DFT results

CuNi2PtO5 in Cmcm / r2SCAN+U (remark: the magnetic order is undecided) / total magnetic moment 0.00 μB per formula unit
PbHfF8 in No. 119 / r2SCAN / total magnetic moment 0.00 μB per formula unit
Al3Si4Sb3 in No. 6 / r2SCAN+rVV10 / total magnetic moment 0.00 μB per formula unit
Mn3FeB4 in No. 6 / BEEF-vdW / total magnetic moment 7.30 μB per formula unit
Ta2MoO6 in No. 162 / r2SCAN+SOC (remark: other calculations of this phase find no net moment) / total magnetic moment 3.42 μB per formula unit
WVS2Se2 in P-6m2 / r2SCAN / total magnetic moment 0.95 μB per formula unit
SrInSnH in No. 156 / r2SCAN+rVV10 / total magnetic moment 0.00 μB per formula unit
Cs4MgCo3F12 in Im-3m / r2SCAN (remark: another spin order may be lower) / total magnetic moment 9.0 μB per formula unit
BaMg3Al2 in No. 191 / PBEsol / total magnetic moment 0.00 μB per formula unit
TlBi in No. 194 / LDA / total magnetic moment 0.00 μB per formula unit
RuIr2Co in No. 139 / PBEsol (remark: doubtful: the cells may be in different spin or electronic states, so their differences needn't come from the stated change) / total magnetic moment 0.38 μB per formula unit
Ga2CrO5 in Cmcm / r2SCAN (remark: another spin order may be lower) / total magnetic moment 2.0 μB per formula unit